DFT results

Crystal  Space group  System  Functional  Result
CLaZn  C2/m  Au substituting for Zn, site fraction 1/8  HSE12s  DOS within ~0.4 eV of EF 0.595 states/eV per atom
Mn2FePdNi8  Amm2  neutral H interstitial, 24-atom cell  r²SCAN  DOS within ~0.4 eV of EF 0.502 states/eV per atom; spin polarisation in the vicinity of the Fermi level -39.56 %; net spin magnetic moment per cell 32.83 μB; maximum atom-resolved spin moment 3.761 μB
C14 TiCr2  P63/mmc  at 9 GPa  vdW-DF3-opt1  DOS within ~0.4 eV of EF 0.756 states/eV per atom
HfP3Y2  I4/mmm  -  HSE06  DOS within ~0.4 eV of EF 0.214 states/eV per atom; highest Γ-point phonon frequency of the simulation cell 341.2 1/cm
HfZrPt2Se4Te4  Cm  -  r²SCAN  DOS within ~0.4 eV of EF 0.183 states/eV per atom
hcp Ni  P63/mmc  Ir substituting for Ni, 4.17% Ir  r²SCAN  DOS within ~0.4 eV of EF 1.375 states/eV per atom; spin polarisation in the vicinity of the Fermi level -75.35 %; net spin magnetic moment per cell 17.67 μB; maximum atom-resolved spin moment 0.808 μB
D019 Co3Pt  P63/mmc  neutral Pt vacancy, 24-atom cell  GGA-PBEsol  DOS within ~0.4 eV of EF 0.939 states/eV per atom; spin polarisation in the vicinity of the Fermi level -58.45 %; net spin magnetic moment per cell 33.41 μB; maximum atom-resolved spin moment 1.842 μB
Ga3AlSeTe2S3  Cm  -  vdW-DF2  DOS within ~0.4 eV of EF 0.083 states/eV per atom
V3Se  I-42m  +4.5% uniaxial strain along [001]  SCAN+rVV10  DOS within ~0.4 eV of EF 0.821 states/eV per atom
D022 Pd3Ta  -  -  HSE06  DOS within ~0.4 eV of EF 0.276 states/eV per atom
Ti3SiCN  P-3m1  -  GGA-PBEsol  DOS within ~0.4 eV of EF 0.335 states/eV per atom
O5Os2P  I4_1/amd  under uniaxial strain of -3% in the [001] direction, other dimensions fixed  BLYP  DOS within ~0.4 eV of EF 0.125 states/eV per atom